Calculations on CuSbS in Pmn21 with r2SCAN, harmonic yield a high-to-low edge ratio of the lowest-lying vibrational band gap at the r2SCAN level (1 if no gap opens) of 1.16, a r2SCAN ZPE of 27.6 meV atom⁻¹ and a r2SCAN phonon entropy S_ph(298 K) of 115.8 J/(mol K).
Calculations on InPd4Hf3 in P4/mmm with r2SCAN meta-GGA yield an energy above hull (E_hull) of 103 meV atom⁻¹, a crystal binding energy relative to isolated atoms of 5.37 eV atom⁻¹, a D(E_F) of 0.70 per eV per atom, a bare electronic specific heat coefficient γ of 13.28 mJ/(mol K²), a ρ_calc of 12.39 g cm⁻³ and a ΔH_f (incl. SOC) of -0.637 eV atom⁻¹.